Computed values

At the r2SCAN level, Au$_{4}$Sn$_{2}$GeBi (I4/mmm) shows a conventional cell volume of 365.4 Å³, a number of atoms in the cell of 16 and a volume per atom of 22.84 Å³.

According to PBEsol, La$_{2}$TiFeO$_{6}$ (R$\bar{3}$) has a conventional cell volume (hexagonal axes) of 359.7 Å³ and a number of formula units Z of 3.

At the PBE+D3(BJ) level, NbWSe$_{2}$Te$_{2}$ (P3m1) shows a conventional cell volume of 134.7 Å³ and a number of formula units Z of 1.

At the r2SCAN level, Sr2Pd (Pnma) shows a conventional cell volume of 392.5 Å³ and a number of formula units Z of 4.

At the SevenNet-0+D3(BJ) (machine-learned potential) level, Be2SnSiN4 (I-4) shows a conventional cell volume of 153.2 Å³ and a number of atoms in the cell of 16.

According to PBEsol, LaCuOTe (P4/nmm) has a conventional cell volume (8 atoms) of 156.9 Å³ and a volume per atom of 19.61 Å³.

At the r2SCAN level, LuBi3O6 (R-3) shows a conventional cell volume (hexagonal axes) of 969.0 Å³, a number of atoms in the cell of 60 and a volume per atom of 16.15 Å³.

According to PBEsol, Li2SbAsO6 (R3) has a conventional cell volume (hexagonal axes) of 315.1 Å³, a number of formula units Z of 3 and a volume per atom of 10.50 Å³.

At the r2SCAN+rVV10 level, Mg2HgTe3 (Cc) shows a conventional cell volume of 811.4 Å³ and a number of atoms in the cell of 24.

At the r2SCAN level, Hf2Ta3VC6 (C2/m) shows a conventional cell volume (Z = 2) of 269.5 Å³.

According to r2SCAN+D4, Cl$_{8}$O$_{7}$ (P1) has a conventional cell volume (Z = 1) of 302.6 Å³ and a volume per atom of 20.17 Å³.

According to r2SCAN, PuSb (P4/mmm) (remark: doubtful: it relaxed to a cell whose proportions differ from the given one's by over 8%) has a conventional cell volume (2 atoms) of 54.20 Å³.

According to HSE06, V$_{2}$Mo$_{3}$ (R$\bar{3}$m) has a conventional cell volume (hexagonal axes, 15 atoms) of 216.0 Å³ and a volume per atom of 14.40 Å³.

According to PET-MAD-S 1.6 (machine-learned potential), MgY$_{2}$Zn$_{2}$Cd$_{2}$ (C2/m) has a conventional cell volume of 308.9 Å³ and a number of formula units Z of 2.

According to PBE, HfTi$_{3}$O$_{8}$ (Pmm2) has a conventional cell volume of 151.4 Å³, a number of formula units Z of 1 and a volume per atom of 12.62 Å³.

At the r2SCAN level, ScPtZn2 (Pmmn) shows a conventional cell volume of 124.6 Å³ and a number of formula units Z of 2.

According to SOGGA, Ca$_{2}$AuSb (I4/mmm) has a conventional cell volume of 200.5 Å³ and a number of formula units Z of 2.

According to PBEsol, Rb$_{2}$In$_{2}$As$_{2}$O (C2/m) has a conventional cell volume (Z = 2) of 379.6 Å³.

According to LDA, TlInI2 (P4/mmm) has a conventional cell volume of 135.3 Å³ and a number of formula units Z of 1.

At the PBEsol level, pyrochlore Lu$_{2}$Ti$_{2}$O$_{7}$ shows a conventional cell volume (Z = 8) of 975.6 Å³.

At the r2SCAN+D4 level, ZrCl$_{3}$ (R$\bar{3}$c) shows a conventional cell volume (hexagonal axes, 24 atoms) of 605.5 Å³.

According to PBE, ordered CdSe$_{0.1}$S$_{0.1}$Te$_{0.8}$ (Pm) (remark: doubtful: it relaxed to a cell whose proportions differ from the given one's by over 8%) has a conventional cell volume (20 atoms) of 683.0 Å³.

At the r2SCAN level, CsNaTa$_{2}$O$_{6}$ (Fm$\bar{3}$m) shows a conventional cell volume of 525.2 Å³ and a number of formula units Z of 4.

At the r2SCAN+rVV10 level, SbN$_{2}$Se$_{2}$ (C2/m) shows a conventional cell volume (Z = 2) of 251.5 Å³ and a volume per atom of 25.15 Å³.

According to PBEsol, CsMgBeF$_{5}$ (P1) has a conventional cell volume of 146.7 Å³ and a number of atoms in the cell of 8.

According to r2SCAN+SOC, Zr3Ga5 (Pmmm) has a conventional cell volume (8 atoms) of 144.0 Å³ and a volume per atom of 18.00 Å³.

According to LDA, NaSrZnBi (F-43m) has a conventional cell volume (Z = 4) of 435.8 Å³.

According to r2SCAN, FeNi3 (I4/mmm) has a conventional cell volume of 86.72 Å³ and a number of formula units Z of 2.

According to SevenNet-l3i5+D3(BJ) (machine-learned potential), ZrSn$_{3}$SSe$_{7}$ (P3m1) has a conventional cell volume (12 atoms) of 305.3 Å³.

At the PET-OMat-S (machine-learned potential) level, LiAgPbN2 (P-4m2) shows a conventional cell volume (Z = 1) of 78.30 Å³ and a volume per atom of 15.66 Å³.

At the PBE level, RbCaMn$_{4}$Sb$_{4}$ (P4/mmm) shows a conventional cell volume of 262.1 Å³ and a number of atoms in the cell of 10.

According to r2SCAN, Y$_{2}$Ni$_{6}$B (R$\bar{3}$m) has a conventional cell volume (hexagonal axes) of 351.8 Å³ and a number of formula units Z of 3.